{"formula": "ZnBaB2O5", "sg": "C2", "xc": "r2SCAN", "optical dielectric constant": 2.88, "lattice contribution to the static dielectric constant": 4.70, "refractive index (RI)": 1.70, "n_max − n_min": 0.120, "normal-incidence reflectance below the band gap": 0.067, "electronic contribution to the polarizability [Å³ per formula unit]": 10.9}
{"formula": "VMn5O8", "sg": "C2/m", "xc": "HSE06", "optical dielectric constant": 4.65, "refractive index (RI)": 2.16, "n_max − n_min": 0.033, "normal-incidence reflectance below the band gap": 0.134, "electronic contribution to the polarizability [Å³ per formula unit]": 21.2}
{"formula": "Cd2MgS3", "sg": "Cmc21", "xc": "HSE06", "optical dielectric constant": 4.58, "refractive index (RI)": 2.14, "n_max − n_min": 0.016, "normal-incidence reflectance below the band gap": 0.132, "electronic contribution to the polarizability [Å³ per formula unit]": 19.0}
{"formula": "Ti3La2Li2O10", "sg": "I4/mmm", "xc": "r2SCAN", "optical dielectric constant": 5.05, "lattice contribution to the static dielectric constant": 102, "refractive index (RI)": 2.25, "n_max − n_min": 0.116, "normal-incidence reflectance below the band gap": 0.148, "electronic contribution to the polarizability [Å³ per formula unit]": 26.8}
{"formula": "CrGeSbO6", "sg": "P42nm", "xc": "r2SCAN+U and HSE06", "optical dielectric constant": 4.24, "lattice contribution to the static dielectric constant": 6.92, "refractive index (RI)": 2.06, "n_max − n_min": 0.130, "normal-incidence reflectance below the band gap": 0.120, "electronic contribution to the polarizability [Å³ per formula unit]": 11.5}
{"formula": "CrCu2Se4", "sg": "I-42m", "xc": "HSE06", "optical dielectric constant": 8.92, "refractive index (RI)": 2.99, "n_max − n_min": 0.306, "normal-incidence reflectance below the band gap": 0.248, "electronic contribution to the polarizability [Å³ per formula unit]": 26.4}
{"formula": "Sc4MgCaS8", "sg": "R3m", "xc": "r2SCAN", "optical dielectric constant": 5.51, "lattice contribution to the static dielectric constant": 7.78, "refractive index (RI)": 2.35, "n_max − n_min": 0.115, "normal-incidence reflectance below the band gap": 0.162, "electronic contribution to the polarizability [Å³ per formula unit]": 46.0}
{"formula": "cupric hydrogen phosphate", "sg": "R-3", "xc": "HSE06", "optical dielectric constant": 2.59, "refractive index (RI)": 1.61, "n_max − n_min": 0.026, "normal-incidence reflectance below the band gap": 0.054, "electronic contribution to the polarizability [Å³ per formula unit]": 6.81}
{"formula": "monazite-type bismuth orthophosphate", "xc": "HSE06", "optical dielectric constant": 4.02, "refractive index (RI)": 2.00, "n_max − n_min": 0.058, "normal-incidence reflectance below the band gap": 0.112, "electronic contribution to the polarizability [Å³ per formula unit]": 8.89}
{"formula": "Y2CuAuO4", "sg": "P-6m2", "xc": "r2SCAN", "optical dielectric constant": 4.89, "lattice contribution to the static dielectric constant": 5.79, "refractive index (RI)": 2.21, "n_max − n_min": 0.135, "normal-incidence reflectance below the band gap": 0.142, "electronic contribution to the polarizability [Å³ per formula unit]": 17.1}
{"formula": "K2Mo3O10", "sg": "C2/c", "xc": "r2SCAN", "optical dielectric constant": 3.15, "lattice contribution to the static dielectric constant": 5.36, "refractive index (RI)": 1.77, "n_max − n_min": 0.088, "normal-incidence reflectance below the band gap": 0.078, "electronic contribution to the polarizability [Å³ per formula unit]": 24.3}
{"formula": "Ba7AgB6O18", "sg": "P-1", "xc": "HSE06", "optical dielectric constant": 9.63, "refractive index (RI)": 3.10, "n_max − n_min": 2.501, "normal-incidence reflectance below the band gap": 0.263, "electronic contribution to the polarizability [Å³ per formula unit]": 85.0}